Calculated properties

Within DFT (r2SCAN), AlCo3Ni2Na2O12 (space group P31m) is found to have a formation energy per atom of -1.47 eV/atom. In3BNAs3 (space group R3m) was studied in hybrid DFT (HSE06) (remark: doubtful: it includes the strain energy of another functional's geometry), where its formation energy per atom equals 0.56 eV/atom.